Calculated properties

| Crystal | Space group | Theory | Volume of the unit cell [Å³] | Number of formula units Z |
|---|---|---|---|---|
| lithium tetrabromoaluminate | P-4m2 | revPBE+D3(BJ) | 144.4 | 1 |